DFT results

formula & space group & method & result \\
\hline
Cu$_2$NiIrO$_6$ & P1 & r²SCAN+U & unit cell volume (10 atoms) 102.2 Å³ \\
Ca$_3$Mn$_4$Si$_4$ & I$\bar{4}$3m & DFT (r2SCAN) & unit cell volume 436.3 Å³; number of atoms in the cell 22 \\
RbLiCeCl$_6$ & P$\bar{3}$1c & r²SCAN+rVV10 & unit cell volume (18 atoms) 556.7 Å³ \\
CaZnTeS & R3m & DFT (r2SCAN) & unit cell volume (hexagonal axes) 362.8 Å³; number of formula units Z 3 \\